DFT results

r²SCAN+U+rVV10 run on KLi2VCl6 (R-3) finished: unit cell volume (hexagonal axes, Z = 3) = 731.7 Å³, volume per atom = 24.39 Å³
MACE-MPA-0 (machine-learned potential) run on Pb3Sn2HgTe6 (C2/m) finished: unit cell volume (Z = 2) = 802.7 Å³
DFT (r2SCAN) run on Sc2Sn (P6_3/mmc) finished: unit cell volume (6 atoms) = 136.0 Å³
PBE+D4 run on monoclinic Na2CO3 finished: conventional cell volume = 280.7 Å³, number of atoms in the cell = 24
r²SCAN+rVV10 run on BiAlO3 (R-3) finished: unit cell volume (hexagonal axes) = 422.1 Å³, number of atoms in the cell = 30, volume per atom = 14.07 Å³
MACE-MPA-0 (machine-learned potential) run on SnCdZn2O4 (Pm) finished: unit cell volume (8 atoms) = 117.4 Å³
DFT-PBEsol run on HfNbMn3Ge4 (Fmm2) finished: unit cell volume (36 atoms) = 518.7 Å³
PET-MAD-S 1.6 (machine-learned potential) run on MoW3Sb6 (Cm) finished: cell volume V = 428.1 Å³, number of formula units Z = 2, volume per atom = 21.41 Å³
DFT-PBEsol run on PbSn (Pmma) finished: cell volume = 152.2 Å³, number of formula units Z = 2
DFT-PBEsol run on LaPd2Sb2 (P4/nmm) finished: cell volume V = 222.8 Å³, number of atoms in the cell = 10
DFT (r2SCAN) run on HfCoH6 (C2/c) finished: unit cell volume = 207.7 Å³, number of formula units Z = 4
DFT-PBEsol run on IrAgSi2 (Pmn2_1) finished: unit-cell volume = 120.9 Å³, number of formula units Z = 2